Ba2Ag15Ga2 (R-3m) was studied in DFT (r2SCAN), where its PDOS(EF) of barium 5d orbitals per eV per atom of Ba equals 0.73, its PDOS(EF) of silver 4d orbitals per eV per atom of Ag equals 0.052, its PDOS(EF) of gallium 4s orbitals per eV per atom of Ga equals 0.065 and its PDOS(EF) of gallium 4p orbitals per eV per atom of Ga equals 0.77. Li2MgTl (Fm-3m, no. 225) was studied in DFT (r2SCAN), where its PDOS(EF) of thallium 6s orbitals per eV per atom of Tl equals 0.037 and its PDOS(EF) of thallium 6p orbitals per eV per atom of Tl equals 0.81. Within DFT (r2SCAN), Zr3Pd2CuAl3 (P-62m, no. 189) is found to have a PDOS(EF) of zirconium 4d orbitals per eV per atom of Zr of 0.90, a PDOS(EF) of palladium 4d orbitals per eV per atom of Pd of 0.24, a PDOS(EF) of copper 3d orbitals per eV per atom of Cu of 0.11 and a PDOS(EF) of aluminum 3p orbitals per eV per atom of Al of 0.21. ThHf2N4 (Cmcm) was studied in DFT (r2SCAN), where its PDOS(EF) of thorium 6d orbitals per eV per atom of Th equals 0.009, its PDOS(EF) of thorium 5f orbitals per eV per atom of Th equals 0.005, its PDOS(EF) of hafnium 5d orbitals per eV per atom of Hf equals 0.009 and its PDOS(EF) of nitrogen 2p orbitals per eV per atom of N equals 0.019.